Calculated properties

| Compound | Symmetry | Functional | Result | lab value |
|---|---|---|---|---|
| rhombohedral Ba$_2$SrPoO$_6$ | No. 148 | DFT-r2SCAN | energy above hull 0.0 meV/atom; cohesive energy 4.84 eV/atom; density 6.56 g/cm³; formation energy with spin-orbit coupling -2.259 eV/atom | - |
| trigonal NaPbCrF$_6$ | No. 163 | r²SCAN+U | energy above hull 13 meV/atom; density 4.90 g/cm³; formation energy with spin-orbit coupling -2.864 eV/atom | - |
| orthorhombic Mn$_3$Sb$_2$O$_4$Br$_4$ | No. 64 | r²SCAN+U+rVV10 | energy above hull 23 meV/atom; density 4.46 g/cm³; formation energy with spin-orbit coupling -1.460 eV/atom | - |
| KBeInF4 | P21/m | r²SCAN+rVV10 | energy above hull 49 meV/atom; cohesive energy 4.51 eV/atom; density 3.74 g/cm³ | - |
| rhombohedral Bi$_2$S$_3$ | No. 166 | r²SCAN+rVV10 | energy above hull 33 meV/atom; cohesive energy 3.29 eV/atom; density 6.52 g/cm³; formation energy with spin-orbit coupling -0.294 eV/atom | Bi2S3 (Pnma): cohesive energy = 1393.7 kJ/mol (298 K, standard enthalpy of atomisation); Bi2S3 (bismuthinite, Pnma): density = 6.81 g/cm³ (calculated from cell, X-ray), formation enthalpy = -143.1 kJ/mol |
| K2Co(CO3)2·4H2O | P21/c | r²SCAN+U+rVV10 | energy above hull 0.0 meV/atom; density 2.39 g/cm³ | - |
| Rb2AlNp3O12 | C2/m | r²SCAN+U | energy above hull 58 meV/atom; density 6.12 g/cm³ | - |
| tetragonal Ca$_3$Cr$_2$O$_7$ | No. 139 | r²SCAN+U | energy above hull 56 meV/atom; density 4.13 g/cm³ | - |
| orthorhombic BaCa$_2$Cu | No. 63 | DFT-r2SCAN | energy above hull 84 meV/atom; cohesive energy 2.50 eV/atom; density 3.08 g/cm³ | - |
| monoclinic V$_3$O$_5$F$_3$ | No. 9 | r²SCAN+U | energy above hull 60 meV/atom; density 3.91 g/cm³ | - |
| tetragonal Ba$_2$TeF$_2$ | No. 139 | r²SCAN+rVV10 | energy above hull 0.0 meV/atom; cohesive energy 5.15 eV/atom; density 5.54 g/cm³; formation energy with spin-orbit coupling -3.396 eV/atom | - |
| Ba8Bi5F | I-4 | r²SCAN+rVV10 | energy above hull 99 meV/atom; cohesive energy 3.67 eV/atom; density 6.24 g/cm³; formation energy with spin-orbit coupling -1.412 eV/atom | - |